Lu3Ni2Ge3 (No. 63) by r2SCAN meta-GGA -> net magnetic moment μ 0.0 μB per atom
SrGe2 (P-3m1) by HSE06 hybrid DFT -> net magnetic moment μ 0.0 μB per atom
Sc3AsS2 (Immm) by r2SCAN meta-GGA -> net magnetic moment μ 0.0 μB per atom
PrYO2Te (P4/nmm) by r2SCAN meta-GGA (remark: 4f moments left out) -> net magnetic moment μ 0.0 μB per atom
Sc3MgN (No. 221) by DFT (PBE) -> net magnetic moment μ 0.0 μB per atom
LaYIr3Pt (R-3m) by r2SCAN meta-GGA -> net magnetic moment μ 0.0 μB per atom
ZnGeP2S6 (No. 146) by r2SCAN meta-GGA -> net magnetic moment μ 0.0 μB per atom
Cs3AsO4 (No. 217) by r2SCAN meta-GGA -> net magnetic moment μ 0.0 μB per atom
Co2NiBe3 (P-3m1) by r2SCAN meta-GGA (remark: the magnetic order is undecided) -> net magnetic moment μ 0.0 μB per atom
UIr2Si2 (No. 129) by r2SCAN meta-GGA -> net magnetic moment μ 0.0 μB per atom
MgAg6Sn (No. 187) by r2SCAN meta-GGA -> net magnetic moment μ 0.0 μB per atom
Cu2MnSiTe4 (Pmn21) by r2SCAN meta-GGA -> net magnetic moment μ 0.0 μB per atom